Calculations on SrMoPO₂ (P4/mmm) with PBEsol+DMFT yield a Sommerfeld coefficient γ of 4.780 mJ/(mol K²). With PBEsol+DMFT, we obtain for TiOsCoGa (F4̄3m) a Sommerfeld coefficient γ of 1.596 mJ/(mol K²). Calculations on the (112̄0) Co₂PtTe₆ surface (P3̄1m) (6.7 Å film) with PBEsol+DMFT yield a Sommerfeld coefficient γ of 24.831 mJ/(mol K²). Calculations on TiRu2MoN4 (P-3m1) with PBEsol+DMFT yield a Sommerfeld coefficient γ of 20.712 mJ/(mol K²). Calculations on FeAlSn (I4mm) with PBEsol+DMFT yield a Sommerfeld coefficient γ of 31.56 mJ/(mol K²). Calculations on chromium monosilicide (CrSi) (P2₁/c) (-3% uniaxial strain along [100]) with PBEsol+DMFT yield a Sommerfeld coefficient γ of 3.622 mJ/(mol K²). With PBEsol+DMFT, we obtain for NbGeO₄ (Cmmm) a Sommerfeld coefficient γ of 4.974 mJ/(mol K²). Calculations on Ti₆GaSb (Pm3̄) with PBEsol+DMFT yield a Sommerfeld coefficient γ of 35.936 mJ/(mol K²). With PBEsol+DMFT, we obtain for Ba₂RhPdSn₄ (Amm2) (at 3 GPa) a Sommerfeld coefficient γ of 8.624 mJ/(mol K²). Calculations on the (101) tetragonal molybdenum dioxide surface (MoO2) (7.8 Å film) with PBEsol+DMFT yield a Sommerfeld coefficient γ of 9.306 mJ/(mol K²). With PBEsol+DMFT, we obtain for CoNi₅ (P6̄2m) a Sommerfeld coefficient γ of 142.56 mJ/(mol K²). Calculations on Sc₃RuAg₂ (P4/mmm) with PBEsol+DMFT yield a Sommerfeld coefficient γ of 10.188 mJ/(mol K²). Calculations on CuAg₅ZnO₈ (Immm) with PBEsol+DMFT yield a Sommerfeld coefficient γ of 16.52 mJ/(mol K²). With PBEsol+DMFT, we obtain for Nb₄O₅ (P4₂/nmc) (-1.2% biaxial strain in the (100) plane) a Sommerfeld coefficient γ of 4.302 mJ/(mol K²). Calculations on Ta₅Ru₆Pt (Immm) with PBEsol+DMFT yield a Sommerfeld coefficient γ of 16.78 mJ/(mol K²). With PBEsol+DMFT, we obtain for Ti₅ZnSi₂ (I4/mmm) a Sommerfeld coefficient γ of 20.416 mJ/(mol K²).